DFT results

At the r2SCAN + spin-orbit coupling level, ThPd2Ba3O9 (space group P-3m1, #164) shows a VB split-off energy of 0.11 eV, a valence-band spin splitting of 0.00 meV, a VB spin-splitting coefficient α of 0.00 eV Å, an energy separation of the spin-split conduction bands of 0.00 meV and a spin-splitting parameter α of the conduction band of 0.00 eV Å. According to r2SCAN, GaRuSc (space group Imma, #74) has an elastic tensor component C44 of 65.8 GPa, an elastic tensor component C55 of 88.9 GPa and an elastic tensor component C66 of 56.5 GPa. At the HSEsol level, VRbBr6 (space group F-43m, #216) (on the lattice of CsVBr6) shows a computed smallest valence-to-conduction band gap at the same k-point of 1.419 eV and a median energy of optical transitions of 3.645 eV. According to HSE06 + spin-orbit coupling, the InxGa1−xAs (x = 0.6875)/InxAl1−xP (x = 0.6875) heterojunction, coherently strained to (001)-oriented InP has an Ec(In0.6875Al0.3125P) - Ec(In0.6875Ga0.3125As) of 0.825 eV, an Ev(In0.6875Ga0.3125As) - Ev(In0.6875Al0.3125P) of 0.532 eV, a computed band gap of In0.6875Ga0.3125As of 0.477 eV and a computed band gap of In0.6875Al0.3125P of 1.835 eV.